DFT results

Crystal	Symmetry	Case	Theory	Remark	Result	experiment
Mo2NaO8Sc	P-3m1	-	r2SCAN shifted to the HSE06 gap	-	zero-frequency electronic refractive index 1.91; high-frequency dielectric constant 3.66; 589 nm refractive index 1.96; double refraction at long wavelengths 0.039; optical birefringence at 589 nm 0.039; Abbe number 28	-
CoPtSi4	P4/mmm	-	SevenNet-0 (machine-learned potential)	-	volume 14.5 Å³ per atom	-
AlAuMnPd	F-43m	-	r2SCAN	-	manganese 3d occupation number per atom 5.5; occupied Mn 3d band center relative to the Fermi level -3.39 eV; palladium 4d occupation number per atom 9.4; occupied Pd 4d band center relative to the Fermi level -3.50 eV; gold 5d occupation number per atom 9.6; occupied Au 5d band center relative to the Fermi level -5.71 eV	-
ordered V3Te0.5Se0.5	Pm-3	-	PBEsol	-	polycrystalline longitudinal sound velocity 6.594 km/s; isotropic aggregate VS 3.746 km/s; elastic-constant Debye temperature TD 520.5 K	-
F6LaPd	P-1	-	r2SCAN	-	Néel temperature 7.0 K; mean-field ordering temperature 16 K; θCW -17 K	-
olivine dimagnesium silicate	-	Mn atom occupying a Mg lattice site, 4c site (0.22, 0.25, 0.49), most favorable growth conditions for this defect	r2SCAN with HSE06 band edges	-	formation energy ΔEf with the Fermi level at the center of the bandgap -0.03 eV	-
Ni4Pt	I4/mmm	spin-unpolarized	HSE06	-	volume 11.5 Å³ per atom	-
Al2Ti	Cmmm	Co atom occupying an Al lattice site (site 3 of 3), substitution level 1/24	r2SCAN+rVV10	-	substitution energy E_sub 0.84 eV	-
RhF4 (rhodium(IV) fluoride)	Fdd2	-	r2SCAN	-	E_hull 0.0 meV atom⁻¹; cohesive energy 3.44 eV per atom; ρ_calc 4.73 g/cm3	-
P63mc BeO(10-10) on Fd-3m Si(100)	-	-	r2SCAN+rVV10 with HSE06 band edges	this method missed its lab check	VBM of BeO relative to Si -4.74 eV	-
TaMo3ReS10	Cm	sheet, 1 layer	PET-MAD-S 1.6+D3(BJ) (machine-learned potential)	-	enthalpy of formation -0.93 eV per atom	-
Ge4LaPrPt4Sc2	C2/m	-	SOGGA11	doubtful: it includes the strain energy of another functional's geometry	enthalpy of formation -1.15 eV per atom	-
Ge7Hf6Pt7Sc	R3	-	r2SCAN	-	bulk modulus B 157 GPa	-
FePO4 (ferric orthophosphate)	C2221	-	r2SCAN+U	-	effective mass of holes in the a direction 2.9 m₀; mh* (∥ c) 3.2 m₀; hole mass along the b-axis 3.4 m₀	-
GeLaS3	P21/c	absolute temperature 300 K	r2SCAN	-	lattice thermal conductivity κL of an individual 100 nm crystallite along the a axis 0.96 W/mK; κL along b in a single 100 nm grain 1.1 W/mK; c-axis lattice thermal conductivity of a single 100 nm grain 0.98 W/mK	-
Mn2Sb2Sr	P-3m1	-1% biaxial strain parallel to (0001)	r2SCAN	not the ground state; doubtful: it relaxed to a cell whose proportions differ from the given one's by over 8%	volume 28.7 Å³ per atom	-
AuBi2Y	I4/mmm	-	r2SCAN+rVV10	-	Fermi-level density of states 0.38 per eV per atom	-
Ga5Ni2Y4	P2/m	-	r2SCAN	-	width of the hyperbolic frequency range 0.00 eV; mean imaginary dielectric constant ε₂ due to interband transitions at wavelengths of 800 to 2500 nm 40	-
Mn2CoRu	P4/mmm	-	r2SCAN	-	bulk modulus B 195 GPa	-
MgSrZn2	P63/mmc	-	r2SCAN	-	volume-normalized absorption cross section of a small nanosphere in water (400–700 nm) 23 μm²/μm³; volume-normalized absorption cross section of a small nanosphere in water (700–1350 nm) 7.7 μm²/μm³	-
IrMg3Pd2Y3	P-62m	-	r2SCAN	-	width of the hyperbolic frequency range 0.00 eV; mean imaginary dielectric constant ε₂ due to interband transitions at wavelengths of 800 to 2500 nm 39	-
Br6Cs2RbSc	Pmmn	-	r2SCAN + SOC	-	r2SCAN band gap with spin-orbit coupling 3.66 eV	-
Nb2P4O15	P21	interstitial O	r2SCAN with HSE06 band edges	further charges may be stable	full width at half maximum of the emission band at 300 K for electron capture at charge +1 0.90 eV	-
In0.0625Al0.9375As/Al0.875Ga0.125As on GaAs(001)	-	-	HSE06 + SOC	-	CBM of Al0.875Ga0.125As relative to In0.0625Al0.9375As 0.048 eV; VBM of In0.0625Al0.9375As relative to Al0.875Ga0.125As -0.007 eV; calculated energy gap of In0.0625Al0.9375As 1.923 eV; calculated energy gap of Al0.875Ga0.125As 1.965 eV	-
Sb2Se3	P21/c	-	HSE06	-	high-frequency dielectric constant 10.2; refraction index 3.20; optical anisotropy Δn 0.680; electronic zero-frequency reflectivity R(0) 0.274; electronic polarizability 25.8 Å³ per formula unit	Sb2Se3 (Pnma): electronic permittivity = 13.7 (in the basal plane); Sb2Se3 (amorphous): refractive index = 4.013 (at 633 nm, ellipsometry)
Cd2HgSSe2	Cmc21	-	r2SCAN + SOC	The undoped crystal's own electrons and holes change the coefficient by 10 μV/K or more up to 10¹⁸ per cm³ at 600 K and up to 10¹⁹ at 900 K, and the second set's often at heavier doping and lower temperature too. Those values, of which some even have their sign reversed, hang on the gap, and on giving electrons and holes the same relaxation time. r2SCAN usually makes a gap too narrow. HSE06 gives these bands a gap of 1.11 eV	thermopower S (undoped, T = 600 K) -455 μV/K; thermopower S (undoped, T = 900 K) -298 μV/K	-
CuGaLa	C2/m	-	HSE06	-	density of electronic states g(E) within roughly 0.2 eV on either side of the Fermi level 0.514 states/eV per atom	-
NbPdSi	Pnma	-	r2SCAN	-	high-energy cut-off of the phonon spectrum 48 meV	-
C13H14Cl2N2Zn	P21/m	(10-1) face, terminated by 2 H over 2 H (out of C3H4Cl), Cl, 2 C, C3H2Cl (out of C3H4Cl), ZnC2H2, C2H, H, 2 C and C2N2H4, from the bulk band edges	r2SCAN+rVV10	-	valence band maximum below the vacuum level 7.14 eV	-
C6H7IO3	P21	-	r2SCAN+rVV10	-	dE_g/dP -260 meV/GPa; calculated volumetric deformation potential of the energy gap 3.71 eV; calculated hydrostatic deformation potential of the lowest direct gap (dE/d ln V) 3.75 eV; incompressibility K 14.3 GPa	-
rhombohedral MoS2 (0001)/RuAs2 (001) interface	-	-	r2SCAN+rVV10 with HSE06 band edges	-	VBM of MoS2 relative to RuAs2 -0.16 eV; CBM of MoS2 relative to RuAs2 0.25 eV	-
Ca7Mg2N6	C2/m	-	r2SCAN shifted to the HSE06 gap	-	refractive index nb at 589 nm 2.44; RI at 589 nm (vibration direction 31° from a) 2.51; refractive index (589 nm, 27° from c) 2.68	-